Simulation summary

- coesite (silicon(IV) oxide) (C2/c), holes: HSE06 + SOC thermoelectric power (TEP) at 300 K with doping of 1e+18 per cubic centimetre 672 uV/K, thermoelectric power (TEP) at 300 K with doping of 1e+19 per cubic centimetre 474 uV/K, thermoelectric power (TEP) at 300 K with doping of 1e+20 per cubic centimetre 280 uV/K, thermoelectric power (TEP) at 300 K with doping of 1e+21 per cubic centimetre 118 uV/K
- In5SnSb3Te (P1), electrons: r2SCAN + SOC (remark: The undoped crystal's own electrons and holes change the coefficient by 10 μV/K or more up to 10¹⁸ per cm³ at 600 K and up to 10¹⁹ at 900 K, and the second set's often at heavier doping and lower temperature too. Those values hang on the gap, and on giving electrons and holes the same relaxation time. r2SCAN usually makes a gap too narrow. HSE06 gives these bands a gap of 0.12 eV) thermoelectric power (TEP) at 300 K with doping of 1e+18 per cubic centimetre -70 uV/K, thermoelectric power (TEP) at 300 K with doping of 1e+19 per cubic centimetre -32 uV/K
- K2CdN12 (C2/m), holes: r2SCAN + SOC thermoelectric power (TEP) at 300 K with doping of 1e+18 per cubic centimetre 707 uV/K, thermoelectric power (TEP) at 300 K with doping of 1e+19 per cubic centimetre 508 uV/K, thermoelectric power (TEP) at 300 K with doping of 1e+20 per cubic centimetre 313 uV/K, thermoelectric power (TEP) at 300 K with doping of 1e+21 per cubic centimetre 132 uV/K
- TlAsF6 (R-3), holes: r2SCAN + SOC thermoelectric power (TEP) at 300 K with doping of 1e+18 per cubic centimetre 775 uV/K, thermoelectric power (TEP) at 300 K with doping of 1e+19 per cubic centimetre 577 uV/K, thermoelectric power (TEP) at 300 K with doping of 1e+20 per cubic centimetre 378 uV/K, thermoelectric power (TEP) at 300 K with doping of 1e+21 per cubic centimetre 182 uV/K